First-principles data

SiGe (space group Cm) by GFN1-xTB (tight binding) -> unit cell volume 555.0 Å³, number of atoms in the cell 24
BiSc3Te2 (space group Cmcm) by r²SCAN+rVV10 -> unit cell volume 625.7 Å³, number of formula units Z 4, volume per atom 26.07 Å³
Tl5PS4Cl2 (space group Amm2, no. 38) by r²SCAN+rVV10 -> unit cell volume (Z = 2) 682.3 Å³
Pb3Sn2HgS6 (space group C2/m, no. 12) by PET-MAD-S 1.6 (machine-learned potential) -> unit cell volume 629.9 Å³, number of formula units Z 2